Calculations on CdMgTeSe (R3m) with r²SCAN yield a formation energy of -1.0 eV per atom. Calculations on a complex of a carbon atom occupying an aluminum lattice site and a hafnium atom occupying an aluminum lattice site in α-aluminum oxide (R-3c) with HSE yield a total magnetization for charge state q = +2 of 0 Bohr magnetons. With HSE06 with spin–orbit coupling, we obtain for Ba2GeTe2Se2 (P21/m) an intrinsic carrier concentration at 900 K of 1.3e+16 cm^-3. Calculations on FeSO3 (R-3) with r²SCAN+U yield a calculated density of 3.67 g cm⁻³. Calculations on BaSr5Te6 (C2/m) (at 600 K) with r²SCAN+rVV10 yield a wavenumber below which vibrational modes carry 50% of the heat current of 49 1/cm and a wavenumber below which vibrational modes carry 90% of the heat current of 84 1/cm. Calculations on BiLiKCs (R3m) with r²SCAN+rVV10 yield an energy spacing of the two uppermost valence bands of 0.00 eV. Calculations on Ga3AlIn6P4As6 (Pm) with MGGAC yield a mh* (harmonic average over directions) of 0.236 m_0. Calculations on In9MgCa2 (P4/mmm) with r²SCAN yield a number of electrons in occupied 5s states per In atom of 1.3, a DOS-weighted average of E − EF over occupied In 5s states of -5.08 eV, a number of electrons in occupied 5p states per In atom of 2.1 and a DOS-weighted average of E − EF over occupied In 5p states of -3.02 eV.